DFT results

ScTi2Ni9 [P4/mmm] / r²SCAN / Sc 3d projected DOS at the Fermi level (states/eV per Sc atom) 0.059 / Ti 3d projected DOS at the Fermi level (states/eV per Ti atom) 0.10 / Ni 3d projected DOS at the Fermi level (states/eV per Ni atom) 0.51
orthorhombic In₃Ni₂Mg₈ [Cmmm, No. 65] / r²SCAN / Ni 3d projected DOS at the Fermi level (states/eV per Ni atom) 0.33 / In 5s projected DOS at the Fermi level (states/eV per In atom) 0.084 / In 5p projected DOS at the Fermi level (states/eV per In atom) 0.63